- Fe4CoNi7 (P-1): r2SCAN magnetic polarization J 1.63 T, spin polarization of the density of states at the Fermi level -55 %
- Sc4ZnC2Sb (P-6m2): r2SCAN magnetic polarization J 0.094 T, spin polarization of the density of states at the Fermi level -8 %